At the HSE06 hybrid DFT level, SrYO$_{4}$ (space group Cm) shows a volume of 15.2 A^3/atom.
According to CHGNet 0.3.0 (machine-learned potential), Cd$_{5}$S$_{3}$SeTe (space group R3m) (at a pressure of 4 GPa) has a volume of 21.7 A^3/atom.
At the r2SCAN meta-GGA level, Hg$_{2}$CdTe$_{2}$Se (space group Cmc2$_{1}$) shows a volume of 33.3 A^3/atom.
According to r2SCAN meta-GGA, Cd$_{2}$BeO$_{3}$ (space group Cmc2$_{1}$) has a volume of 12.1 A^3/atom.
According to HSE06 hybrid DFT, Ir$_{2}$PdZn$_{3}$ (space group P4/mmm) has a volume of 13.8 A^3/atom.
At the DFT (PBEsol) level, Ta$_{2}$TiWCo$_{8}$ (space group P$\bar{4}$m2) shows a volume of 12.0 A^3/atom.
At the DFT (PBEsol) level, UNiSn$_{2}$ (space group P4/nmm) (remark: not the ground state) shows a volume of 20.5 A^3/atom.
According to PBEsol+D3(BJ), SrCuZn$_{2}$Ga (space group Imm2) has a volume of 18.1 A^3/atom.
According to r2SCAN meta-GGA, MnWCr10 (space group P-1) has a volume of 11.7 A^3/atom.
According to r2SCAN+rVV10, Ca$_{3}$SnSe$_{4}$ (space group Pmmm) has a volume of 26.3 A^3/atom.
At the r2SCAN+U level, Ag$_{2}$Ni$_{2}$RhO$_{6}$ (space group C2/m) shows a volume of 12.6 A^3/atom.
According to r2SCAN+SOC, ZrRhGa (space group P63/mmc) has a volume of 16.5 A^3/atom.
At the r2SCAN meta-GGA level, ScPd$_{6}$Pb (space group P4/mmm) shows a volume of 16.3 A^3/atom.
At the r2SCAN meta-GGA level, CaPd$_{2}$Ge$_{2}$ (space group P4/nmm) shows a volume of 18.8 A^3/atom.
At the r2SCAN meta-GGA level, NbCoRhPd (space group Pmmm) shows a volume of 14.1 A^3/atom.
At the DFT (PBEsol) level, CoNi$_{3}$Al$_{4}$ (space group Pmmm) shows a volume of 11.6 A^3/atom.